DFT results

Calculations on Ti2TaMoNb2C6 [C2] with r2SCAN meta-GGA yield a unit cell volume (24 atoms) of 256.8 Å³.
With r2SCAN meta-GGA, we obtain for Hf6CrMn3Ga2N2 [Ima2] a volume of the conventional unit cell (Z = 4) of 873.0 Å³ and a volume per atom of 15.59 Å³.